Calculated properties

1. rhombohedral CaNH (calcium imide) in R3m: evGW0 calculated band gap 4.05 eV
2. tetragonal Al2Co in I4/mmm: DFT-r2SCAN total magnetic moment per atom 0.32 μ_B/atom
3. hcp silver, ε_[1-100] = +3%, uniaxial: PBE+rVV10L D(E) averaged from about 0.2 eV below to about 0.2 eV above E_F 0.285 states/eV per atom, average v_F 13.02 10⁵ m/s, direction-averaged Drude plasma frequency 9.017 eV, directionally averaged resistivity–mean free path product 8.390 10⁻¹⁶ Ω m² [measured: unstrained Ag (Fm-3m): plasma energy = 9.2 eV (Drude fit with constant interband permittivity)]
4. LiCrSe2 in R-3m: DFT-r2SCAN mass per unit volume 4.85 g/cm3, decomposition energy (negative if stable) 18 meV atom⁻¹, cohesive energy per atom 3.63 eV/atom
5. rock-salt magnesium sulfide, pressure: 10 GPa: GW (G₀W₀@PBE) calculated band gap 4.49 eV
6. Ba in Im-3m: DFT-PBEsol (remark: doubtful) a-axis length 4.881 Å, mean distance to the closest neighbouring atom 4.227 Å [measured: a = 5.01 Å (bcc, 298 K)]
7. cubic AuCd2Sn in F-43m: DFT-PBEsol mass per unit volume 10.49 g/cm3, mean distance to the closest neighbouring atom 3.029 Å, a-axis length 6.994 Å, average Cd-site bond length (8 nearest neighbors) 3.029 Å
8. Hf2Zr2CN3 in R-3m: r2SCAN, from the optical spectrum conduction-electron plasma energy 7.30 eV